Simulation summary

DFT (r2SCAN) run on Mn2AlB2 in P4/mbm finished: Drude plasma energy ħΩ_p = 1.32 eV, root-mean-square Fermi velocity = 1.91 ×10⁵ m/s, product of resistivity and mean free path = 60.2 ×10⁻¹⁶ Ω m², min. plasma freq. = 1.07 eV, Drude plasma energy (maximum over directions) = 1.72 eV, product of resistivity and electron mean free path along the most favourable axis = 38.2 ×10⁻¹⁶ Ω m²
DFT (r2SCAN) run on PdBi in P63/mmc finished: maximum phonon frequency = 179 1/cm, phonon band center = 93 1/cm, Debye temperature θD from the average phonon frequency = 179 K, largest frequency gap in the phonon band structure = 0 1/cm, ZPVE = 17.3 meV/atom, heat capacity per unit mass at constant volume and 298 K = 0.155 J/(g K) [experiment: PdBi (α, monoclinic P2_1, P21): Debye temperature = 168.6 K (single crystal, resistivity, parallel-resistor model fit, 50-310 K)]
DFT (r2SCAN) run on Ca4RuZn in C2/c finished: R at λ = 450 nm = 54 %, R at λ = 550 nm = 63 %, R at λ = 633 nm = 65 %, R at λ = 650 nm = 65 %
DFT (r2SCAN) run on SrMnN3 in Cmcm finished: net magnetic moment μ = 0.00 μB per atom
r2SCAN+U run on Yb2Co3O8 in C2 finished: net magnetic moment μ = 0.23 μB per atom
r2SCAN+rVV10 run on KGaHfCl6 in P-31c finished: average electron effective mass = 1.50 mₑ
DFT (r2SCAN) run on RbAl(SeO3)(SeO4) in R-3m finished: Al-site Vzz = 1.46 ×10²¹ V/m², Al quadrupolar asymmetry parameter ηQ = 0.00, magnitude of the Al quadrupole coupling constant = 5.19 MHz, highest Al NQR frequency = 1.56 MHz
r2SCAN+rVV10 run on Ba5La3S8 in R-3m finished: occupied S 3p band center relative to the Fermi level = -4.07 eV
r2SCAN+rVV10 run on Bi3AsSe3 in P21/m, (1 0 0)-oriented surface, top layer Se, then Bi, from the bulk band edges finished: surface ionization energy = 5.14 eV
DFT (r2SCAN) run on GdCuAs2 in P4/nmm, (0 0 1)-oriented surface, top layer a half-occupied layer of As, then Gd finished: electron work function = 5.11 eV
DFT-PBEsol run on RhCu2In in P4/mmm, under uniaxial strain of +1.2% in the [001] direction finished: electronic DOS in a window of about ±0.2 eV centered on the Fermi energy = 0.238 states/eV per atom, average vF = 6.761 10⁵ m/s, strain energy = 0.843 meV/atom, uniaxial stress (tension positive) = 1.635 GPa
r2SCAN+rVV10 run on Ag2MnSbSe4 in Pmn21 finished: slope of ln(magnetic moment) vs. ln(volume) = 0.61, incompressibility K = 44.0 GPa
r2SCAN+U run on Mg2Co3O8 in P-1 finished: bulk/shear modulus ratio = 2.51, P-wave velocity VP = 7.44 km s⁻¹, speed of sound (transverse waves) = 3.80 km s⁻¹, mean sound speed = 4.25 km s⁻¹, TD = 594 K, minimum lattice thermal conductivity = 1.8 W m⁻¹ K⁻¹
DFT (LDA) run on Cs3Au2I in Immm (remark: doubtful) finished: harmonic mean of the directional hole effective masses = 1.256 mₑ
DFT (r2SCAN) run on Ca6Au3Ge5 in Cm finished: B0 = 60 GPa
DFT (r2SCAN) run on KGaCr2O8 in C2/m finished: electron effective mass along a direction 5° from [100] = 2.8 mₑ, me*[010] = 2.8 mₑ, me* at 5° from the ab-plane normal = 12 mₑ
DFT (r2SCAN) run on Hf3CuSi3 in C2/m finished: mass density = 10.07 g/cc, energy above the convex hull of competing phases = 9 meV/atom, E_coh per atom = 6.05 eV/atom, total density of states (TDOS) at EF = 0.33 per eV per atom
PBEsol+DMFT run on Cu2CrScO4 in P2/m, lattice fixed to that of Cu2CrGaO4 finished: largest persistent d-electron local moment in the paramagnet = 2.906 μ_B, maximum short-time (τ = 0) d-shell moment = 3.053 μ_B
DFT (r2SCAN) run on Mn2CoZn in P4mm finished: volume per atom = 13.5 Å³ per atom
DFT (r2SCAN) run on Sr2Rh4GeAs3 in P-4m2 finished: magnitude of the Ge quadrupole coupling constant = 49.7 MHz, highest Ge NQR frequency = 8.29 MHz
r2SCAN+rVV10 with HSE06 band edges run on ZrO2(001) (tetragonal zirconia structure)/Ca(111) interface finished: n-type Schottky barrier = 0.64 eV
DFT (r2SCAN) run on Pt3Au5 in Cmmm finished: Drude plasma energy ħΩ_p = 6.38 eV, root-mean-square Fermi velocity = 7.54 ×10⁵ m/s, product of resistivity and mean free path = 9.78 ×10⁻¹⁶ Ω m², min. plasma freq. = 6.09 eV, Drude plasma energy (maximum over directions) = 6.79 eV, product of resistivity and electron mean free path along the most favourable axis = 8.78 ×10⁻¹⁶ Ω m²
DFT (r2SCAN) run on La3Ni2Ga4 in C2/m finished: interband contribution to ε2 at 0.5 eV = 49, interband contribution to ε2 at 0.75 eV = 46, interband contribution to ε2 at 1 eV = 44, interband contribution to ε2 at 1.25 eV = 33, interband contribution to ε2 at 1.5 eV = 27, interband contribution to ε2 at 2 eV = 17
r2SCAN+U run on BaCoO2Cl in Cmcm finished: energy above the hull (EAH) = 18 meV/atom, mass density = 4.23 g/cc